DFT results

Formula; Symmetry; Theory; Density [g/cc]; Cohesive energy [eV/atom]
anti-K2NiF4-type Ba4As2O; -; r2SCAN+rVV10; 5.23; 4.36
RbTiF4; #123; r2SCAN+rVV10; 3.46; 5.06